First-principles data

[r2SCAN] Pd2BaAs2 (No. 11): L* = 73, CIELAB red-green coordinate a* = 4, CIELAB b* (+ yellow, − blue) = 29, chroma (C*ab) = 29